Calculated properties

Within rev-vdW-DF2, Sn2CdGeSeSTe2 in Pm (1 + 1 superlattice) is found to have an energy of formation of -0.31 eV per atom.

Ir3Hf2Y2 (10-11) in R-3m, No. 166 (11.7 Å thin film) was studied in HISS (remark: doubtful: it includes the strain energy of another functional's geometry), where its surface energy equals 2.12 J/m².

C22H34Co2N2O20 in P-1, No. 2 was studied in r2SCAN+rVV10, where its Curie Weiss temperature equals -0.24 K.

Within r2SCAN + spin-orbit coupling, K8Sb2Se in Immm, No. 71 is found to have a r2SCAN gap with the coupling of 0.88 eV.